crystal	space group	theory	result
MgP$_2$Zn$_2$	P$\bar{3}$m1	DFT-r2SCAN	volume of the unit cell 86.35 Å³; number of formula units Z 1
HoPd2Si2	I4/mmm	DFT-r2SCAN	conventional cell volume (Z = 2) 168.1 Å³